Compound	Space group	Functional	Remark	Result
In4AlGaN6	Pm	SevenNet-0 (machine-learned potential)	-	volume of the unit cell 172.4 Å³; number of formula units Z 1
Zr2HfC2N	P3m1	DFT-PBEsol	-	volume of the unit cell (Z = 1) 73.78 Å³
AlAsO3 (aluminum arsenite)	Pnma	DFT-HSE06	-	volume of the unit cell 195.8 Å³; number of atoms in the cell 20; volume per atom 9.790 Å³
vacancy-ordered double perovskite cesium hexachloromolybdate(IV)	-	DFT-PBE	-	volume of the unit cell (36 atoms) 1194 Å³; volume per atom 33.16 Å³
AlGa5N2P4	P3m1	DFT-PBEsol	-	volume of the unit cell 205.5 Å³; number of formula units Z 1
Cu4PtTi	F-43m	WC	-	volume of the unit cell (Z = 4) 303.8 Å³
Sc4Pd3Cu	P4/mmm	DFT-r2SCAN	-	volume of the unit cell (Z = 1) 141.1 Å³; volume per atom 17.64 Å³
2H-vanadium ditelluride	-	DFT (LDA)	doubtful	volume of the unit cell 140.1 Å³; number of formula units Z 2; volume per atom 23.36 Å³
BeCO3 (beryllium carbonate)	Cc	DFT-HSE06	-	volume of the unit cell 182.4 Å³; number of atoms in the cell 20
Rh8Mg3Y	R3m	DFT-r2SCAN	-	volume of the unit cell (hexagonal axes) 586.4 Å³; number of atoms in the cell 36; volume per atom 16.29 Å³
Co7O8	Fm-3m	r2SCAN+U	-	volume of the unit cell 591.6 Å³; number of atoms in the cell 60
K3ReO5	P3121	DFT-HSE06	-	volume of the unit cell 477.9 Å³; number of atoms in the cell 27
Cu2In2Se3S	C2	DFT-HSE06	-	volume of the unit cell 384.0 Å³; number of formula units Z 2
SnIn8La2	P4/mmm	DFT-r2SCAN	-	volume of the unit cell (Z = 1) 309.3 Å³
LaPdGe2Sn	I4mm	DFT-PBEsol	-	volume of the unit cell (Z = 2) 215.7 Å³; volume per atom 21.57 Å³
AlAg2Mg8	Imm2	DFT-r2SCAN	-	volume of the unit cell (Z = 2) 452.3 Å³